DFT results

Within r²SCAN, IrPt3Ge4 [Pm] is found to have an electrons per atom (filled shells, Ge 4p) of 2.7 and a band centre from the Fermi level (filled shells, Ge 4p) of -4.65 eV.
Within r2SCAN+rVV10, BaInBi2 [C2/c] is found to have an electrons per atom (filled shells, Ba 5p) of 6.0, a band centre from the Fermi level (filled shells, Ba 5p) of -14.43 eV, an electrons per atom (filled shells, In 5s) of 1.3, a band centre from the Fermi level (filled shells, In 5s) of -5.90 eV, an electrons per atom (filled shells, In 5p) of 2.1 and an electrons per atom (filled shells, Bi 6s) of 1.8.
La3Y2In3 [Immm] was studied in r²SCAN, where its electrons per atom (filled shells, In 5s) equals 1.2, its band centre from the Fermi level (filled shells, In 5s) equals -5.39 eV, its electrons per atom (filled shells, In 5p) equals 2.1 and its band centre from the Fermi level (filled shells, In 5p) equals -1.46 eV.
Within r²SCAN, LiPaVO5 [C2/c] is found to have an electrons per atom (filled shells, O 2p) of 4.7 and a band centre from the valence band top (filled shells, O 2p) of -4.98 eV.
hexagonal Laves phase NbCr2 was studied in r²SCAN, where its electrons per atom (filled shells, Nb 4d) equals 4.1, its band centre from the Fermi level (filled shells, Nb 4d) equals -2.36 eV, its electrons per atom (filled shells, Cr 3d) equals 5.2 and its band centre from the Fermi level (filled shells, Cr 3d) equals -2.05 eV.
Within r²SCAN, Zr5CuPb3 [P63/mcm] is found to have an electrons per atom (filled shells, Pb 6p) of 3.0 and a band centre from the Fermi level (filled shells, Pb 6p) of -2.52 eV.
Within r²SCAN, Sm3Ga5O12 [Ia-3d] is found to have an electrons per atom (filled shells, Sm 5d) of 1.2, a band centre from the valence band top (filled shells, Sm 5d) of -2.26 eV, an electrons per atom (filled shells, Ga 4s) of 0.5, a band centre from the valence band top (filled shells, Ga 4s) of -5.25 eV, an electrons per atom (filled shells, Ga 4p) of 0.8 and a band centre from the valence band top (filled shells, Ga 4p) of -2.93 eV.
Ba6Sb3O2 [I4/mmm] was studied in r2SCAN+rVV10, where its electrons per atom (filled shells, O 2p) equals 5.3 and its band centre from the Fermi level (filled shells, O 2p) equals -2.12 eV.
C8H17BrN2 [P2_1] was studied in r2SCAN+rVV10, where its electrons per atom (filled shells, Br 4p) equals 5.7 and its band centre from the valence band top (filled shells, Br 4p) equals -0.34 eV.
Nb3Mo5 [Imm2] was studied in r²SCAN, where its electrons per atom (filled shells, Nb 4d) equals 4.2, its band centre from the Fermi level (filled shells, Nb 4d) equals -2.24 eV, its electrons per atom (filled shells, Mo 4d) equals 5.2 and its band centre from the Fermi level (filled shells, Mo 4d) equals -2.34 eV.
Within r²SCAN, K2CaAs2O7 [P2_1/c] is found to have an electrons per atom (filled shells, K 3p) of 6.0, a band centre from the valence band top (filled shells, K 3p) of -11.09 eV, an electrons per atom (filled shells, As 4s) of 0.5, a band centre from the valence band top (filled shells, As 4s) of -7.77 eV, an electrons per atom (filled shells, As 4p) of 1.2 and a band centre from the valence band top (filled shells, As 4p) of -4.05 eV.
K5TcO4Cl2 [Amm2] was studied in r²SCAN, where its electrons per atom (filled shells, K 3p) equals 6.0, its band centre from the valence band top (filled shells, K 3p) equals -14.72 eV, its electrons per atom (filled shells, Tc 4d) equals 4.7, its band centre from the valence band top (filled shells, Tc 4d) equals -4.99 eV, its electrons per atom (filled shells, O 2p) equals 5.0 and its band centre from the valence band top (filled shells, O 2p) equals -4.24 eV.
DyNi3Al9 [R32] was studied in r²SCAN, where its electrons per atom (filled shells, Dy 5d) equals 2.6, its band centre from the Fermi level (filled shells, Dy 5d) equals -2.41 eV, its electrons per atom (filled shells, Ni 3d) equals 8.9, its band centre from the Fermi level (filled shells, Ni 3d) equals -2.57 eV, its electrons per atom (filled shells, Al 3p) equals 2.2 and its band centre from the Fermi level (filled shells, Al 3p) equals -3.58 eV.
TlInS [P2_1/m] was studied in r2SCAN+rVV10, where its electrons per atom (filled shells, S 3p) equals 4.6 and its band centre from the Fermi level (filled shells, S 3p) equals -3.72 eV.
Within r²SCAN, Zr6FePd2 [P-62m] is found to have an electrons per atom (filled shells, Zr 4d) of 3.1, a band centre from the Fermi level (filled shells, Zr 4d) of -1.68 eV, an electrons per atom (filled shells, Fe 3d) of 7.0, a band centre from the Fermi level (filled shells, Fe 3d) of -1.87 eV, an electrons per atom (filled shells, Pd 4d) of 9.2 and a band centre from the Fermi level (filled shells, Pd 4d) of -3.62 eV.
Within r²SCAN, ZrIr4Zn2Sn [P4/mmm] is found to have an electrons per atom (filled shells, Zr 4d) of 3.1, a band centre from the Fermi level (filled shells, Zr 4d) of -3.45 eV, an electrons per atom (filled shells, Ir 5d) of 8.3, a band centre from the Fermi level (filled shells, Ir 5d) of -2.92 eV, an electrons per atom (filled shells, Zn 3d) of 10 and a band centre from the Fermi level (filled shells, Zn 3d) of -7.46 eV.